Formula & Space group & Method & Result \\
\hline
Mn$_{3}$Cr$_{3}$Nb$_{2}$O$_{16}$ & P1 & r²SCAN+U & net magnetic moment 17.00 μB per formula unit \\
BaGd2CoO5 & Immm & r²SCAN+U & magnetic moment 0.00 μB per formula unit \\